DFT-r2SCAN predicts that orthorhombic rubidium barium bismuth fluoride (RbBaBiF₆) in Imm2, orthorhombic has a conventional cell volume (Z = 2) of 331.2 Å³. DFT-r2SCAN gives monoclinic intermetallic Cr₂Rh₆Pt in C2/m, monoclinic a conventional cell volume of 248.0 Å³ and a number of formula units Z of 2. DFT-r2SCAN predicts that hexagonal lutetium platinum boride (LuPt₂B) in P6₂22, hexagonal has a conventional cell volume (Z = 3) of 189.1 Å³. r²SCAN+rVV10 gives Ti4CH3 in R-3m a conventional cell volume (hexagonal axes, Z = 3) of 227.0 Å³. SevenNet-0 (machine-learned potential) gives tetragonal intermetallic HfZrMoPd in P4mm, tetragonal (remark: doubtful: it relaxed to a cell whose proportions differ from the given one's by over 8%) a conventional cell volume (Z = 1) of 74.73 Å³. DFT (LDA) gives orthorhombic intermetallic Nb₂IrCo₅ in Amm2, orthorhombic a conventional cell volume of 191.8 Å³ and a number of formula units Z of 2. DFT (LDA) predicts that Ni2InSb in P21 has a conventional cell volume of 126.5 Å³ and a number of atoms in the cell of 8. DFT-r2SCAN predicts that hexagonal intermetallic CsCo₂Al₉ in P6/mmm, hexagonal has a conventional cell volume (12 atoms) of 217.7 Å³. PET-MAD-S 1.6 (machine-learned potential) predicts that tetragonal HfSnGe₂O₈ in I-4, tetragonal has a conventional cell volume of 248.0 Å³ and a number of formula units Z of 2. r²SCAN+rVV10 gives Y3AlSb4 in Pmn21 a conventional cell volume (Z = 2) of 479.2 Å³ and a volume per atom of 29.95 Å³. r²SCAN+rVV10 gives BiScO2 in P63/mmc a conventional cell volume of 126.2 Å³ and a number of atoms in the cell of 8. rigid-ion Morse (force field) gives monoclinic ZrSnSi₂O₈ in Cm, monoclinic a conventional cell volume of 581.3 Å³ and a number of formula units Z of 2. PET-MAD-S 1.6 (machine-learned potential) predicts that monoclinic Sc₃B₅As₈ in Pm, monoclinic has a conventional cell volume (Z = 1) of 281.5 Å³ and a volume per atom of 17.59 Å³. DFT-PBE gives rock-salt CrN in Fm-3m (remark: not the ground state) a conventional cell volume (Z = 4) of 71.13 Å³. SOGGA gives Mo2Cr in P-3m1 a conventional cell volume (Z = 1) of 41.92 Å³. MACE-MPA-0 (machine-learned potential) gives rhombohedral In₂CO in R-3m, rhombohedral a conventional cell volume (hexagonal axes, Z = 6) of 370.6 Å³. DFT-r2SCAN predicts that In4GaAs5 in I-4m2 has a conventional cell volume of 546.0 Å³ and a number of formula units Z of 2. DFT-r2SCAN predicts that Ti8Nb in I4/mmm has a conventional cell volume of 313.7 Å³ and a number of formula units Z of 2. r²SCAN+rVV10 gives Cu2HgSnTe2Se2 in C2 a conventional cell volume (16 atoms) of 430.7 Å³. DFT-r2SCAN predicts that monoclinic intermetallic Sc₄Ir₂Zn in C2/m, monoclinic has a conventional cell volume of 266.9 Å³ and a number of atoms in the cell of 14. r²SCAN+rVV10 gives orthorhombic aluminum tin sulfide (Al₂SnS₄) in Fddd, orthorhombic a conventional cell volume of 4973 Å³ and a number of formula units Z of 32. DFT-r2SCAN gives hexagonal intermetallic ThAu₂ in P6/mmm, hexagonal a conventional cell volume of 68.22 Å³, a number of atoms in the cell of 3 and a volume per atom of 22.74 Å³. DFT-r2SCAN predicts that monoclinic titanium tungsten carbide (Ti₂W₂C₃) in C2/m, monoclinic has a conventional cell volume (14 atoms) of 157.4 Å³. DFT-PBEsol predicts that Sc2GeSe in C2/c has a conventional cell volume (32 atoms) of 641.9 Å³.